First-principles data

* Cr5Te6Se2 (C2/m): r2SCAN shear modulus 24.3 GPa, Young's modulus 61.4 GPa, Poisson ratio 0.26, density 6.07 g/cm³, hydrostatic bulk modulus 41.9 GPa, universal anisotropy index 0.42
* tetragonal In2AuZr3 (P4/mmm): r2SCAN shear modulus 51.2 GPa, Young's modulus 133 GPa, Poisson ratio 0.30, density 9.19 g/cm³, hydrostatic bulk modulus 111 GPa, universal anisotropy index 0.82
* orthorhombic AgPtCa6 (Amm2): r2SCAN shear modulus 12.4 GPa, Young's modulus 32.1 GPa, Poisson ratio 0.30, density 3.47 g/cm³, hydrostatic bulk modulus 26.0 GPa, universal anisotropy index 0.51
* orthorhombic ZnNi5Y12 (Immm): r2SCAN shear modulus 24.5 GPa, Young's modulus 64.4 GPa, Poisson ratio 0.31, density 5.40 g/cm³, hydrostatic bulk modulus 57.3 GPa, universal anisotropy index 0.12
* tetragonal Ni2EuAs2 (I4/mmm): r2SCAN shear modulus 48.5 GPa, Young's modulus 123 GPa, Poisson ratio 0.27, density 8.27 g/cm³, hydrostatic bulk modulus 85.9 GPa, universal anisotropy index 0.68
* rhombohedral Co8TaZr3 (R3m): r2SCAN shear modulus 77.7 GPa, Young's modulus 204 GPa, Poisson ratio 0.31, density 9.38 g/cm³, hydrostatic bulk modulus 181 GPa, universal anisotropy index 0.20
* orthorhombic V2NbTlO8 (Pnma): r2SCAN shear modulus 16.6 GPa, Young's modulus 41.6 GPa, Poisson ratio 0.25, density 4.64 g/cm³, hydrostatic bulk modulus 22.7 GPa, universal anisotropy index 2.8
* orthorhombic BiFr5H2 (Ibam): r2SCAN+rVV10 shear modulus 5 GPa, Young's modulus 12 GPa
* tetragonal BiZnBaSb (I4/mmm): r2SCAN+rVV10 shear modulus 25.2 GPa, Young's modulus 62.8 GPa, Poisson ratio 0.25, density 7.20 g/cm³, hydrostatic bulk modulus 39.9 GPa, universal anisotropy index 0.38
* tetragonal TaP (I4_1md): r2SCAN shear modulus 128 GPa, Young's modulus 320 GPa
* hexagonal B5O3N3 (P-62m): r2SCAN shear modulus 70 GPa, Young's modulus 168 GPa
* tetragonal FeLi6Cl8 (I4/mmm): r2SCAN+U shear modulus 11.3 GPa, Young's modulus 30.2 GPa, Poisson ratio 0.34, density 2.35 g/cm³, hydrostatic bulk modulus 30.7 GPa, universal anisotropy index 11